Simulation summary

Pb2NaIO6 [No. 14] | r2SCAN | max. phonon frequency: 706 1/cm | DOS-weighted average phonon frequency ω_av: 302 1/cm | Θ_D from the first moment of the phonon DOS: 579 K | width of the largest phonon bandgap: 97 1/cm | vibrational zero-point energy: 56.1 meV/atom | isochoric specific heat capacity (298 K): 0.304 J/(g K)
YAlTeO6 [P-31c], F on O's site | HSE06 (remark: further charges may be stable) | transition level ε(+1/−1) measured from the VBM: 3.71 eV | transition level ε(+1/−1) measured down from the CBM: 1.92 eV
ordered In0.5Al0.5N [No. 156] | PBEsol+D3(BJ) | theoretical bandgap energy: 0.93 eV; vs measured: In0.5Al0.5N (alloy, wurtzite, P63mc): optical gap 2.56 eV (film, sputtered on sapphire, degenerate n-type 10^20-10^21 cm-3, Burstein-Moss shifted)
Hf2NpBa3O9 [No. 164] | r2SCAN | VB1–VB2 splitting in the spin channel of the VBM: 0.00 eV
Bi4GeS4 [P-3m1] | Meep, on r²SCAN+D4 | wire-grid polarisation extinction ratio for 193 nm light: 5.2 dB | wire-grid transmittance T at λ = 193 nm: 21 %
UO2H2 [No. 166] | HSE06+BSE (remark: doubtful) | binding energy E_b of the lowest-energy direct exciton: 2.636 eV | energy of the first bright exciton: 3.115 eV
AuHf2Si2 [No. 127] | r2SCAN | heat of formation: -0.65 eV atom⁻¹
Pd3Cu3Ag [P63/m] | r2SCAN | ω_p: 4.66 eV | r.m.s. Fermi speed: 4.81 ×10⁵ m/s | resistivity–mean free path product (ρλ): 13.0 ×10⁻¹⁶ Ω m² | smallest intraband plasma frequency: 4.66 eV | maximum Drude plasma frequency: 4.67 eV | resistivity scaling figure of merit ρλ for the best axis: 11.4 ×10⁻¹⁶ Ω m²
PbCs2O2 [No. 2] | r²SCAN+rVV10 | convex hull distance ΔE_hull: 0.0 meV/atom | atomization energy per atom: 3.50 eV atom⁻¹ | mass per unit volume: 6.07 g/cm3 | formation enthalpy with spin-orbit coupling: -1.400 eV atom⁻¹
FeCaB [No. 129] | r²SCAN+rVV10 | reflectance (λ = 450 nm): 36 % | reflectance (λ = 550 nm): 34 % | reflectance (λ = 633 nm): 36 % | reflectance (λ = 650 nm): 37 %
AmLi2Br6 [No. 162] | r²SCAN+rVV10 | convex hull distance ΔE_hull: 44 meV/atom | atomization energy per atom: 3.19 eV atom⁻¹ | mass per unit volume: 4.86 g/cm3 | formation enthalpy with spin-orbit coupling: -1.577 eV atom⁻¹
amorphous 54SnO2·23ZnO·14ZrO2·9WO3 | r²SCAN+rVV10 (remark: a learned potential made the glass) | mass density ρ_m: 6.258 g/cm3 | elastic modulus: 115.871 GPa | avg. CN of cations: 5.560 | average bond distance: 2.048 Å | formation energy: -2.050 eV atom⁻¹
BiZnBa2Sb [No. 36] | r²SCAN+rVV10 shifted to the HSE06 gap | long-wavelength refractive index: 3.49 | ε_inf: 12.2 | refractive index at a wavelength of 589 nm: 4.28 | optical anisotropy Δn in the long-wavelength limit: 0.041 | birefringence value (Δn) at λ = 589 nm: 0.267 | lowest photon energy with direct absorption coefficient α_dir ≥ 1 μm⁻¹: 0.76 eV
NaFr3Cl4 [No. 38] | r²SCAN+rVV10 | convex hull distance ΔE_hull: 79 meV/atom | mass per unit volume: 4.62 g/cm3 | formation enthalpy with spin-orbit coupling: -2.158 eV atom⁻¹
Ca5Bi3F [I4/mcm], interstitial Bi | r²SCAN+rVV10 with HSE06 band edges (remark: further charges may be stable) | transition level ε(0/−1) measured from the VBM: 0.01 eV | transition level ε(0/−1) measured down from the CBM: 0.42 eV
delafossite copper aluminum dioxide [No. 166], bismuth on the copper site, 1 in 13 | PBEsol | substitution energy E_sub: 1.68 eV